compound & symmetry & theory & elastic constant C$_{11}$ [GPa] & elastic constant C$_{12}$ [GPa] & elastic constant C$_{13}$ [GPa] & elastic constant C$_{33}$ [GPa] & elastic constant C$_{44}$ [GPa] & elastic constant C$_{14}$ [GPa] \\
\hline
rhombohedral Au$_{2}$RhMg$_{4}$ & R-3m, No. 166 & DFT-r2SCAN & 135 & 65.7 & 56.5 & 127 & 36.1 & -3.6 \\